Computed values

Compound  Symmetry  Method  Result
triclinic C₆H₁₂Cl₄N₂O₂Sn  No. 2  r2SCAN+rVV10  electron DOS effective mass 3.1 m0; electron effective density of states (Nc) at 300 K 1.4e+20 cm^-3; energy separation between the two lowest conduction bands 0.03 eV; mh* 5.8 m0; valence-band density-of-states effective mass 6.1 m0; Nv at 300 K 3.8e+20 cm^-3
monoclinic C₁₁H₁₄O₃S₂  No. 4  r2SCAN+rVV10  energy offset between the first and second valence bands 0.22 eV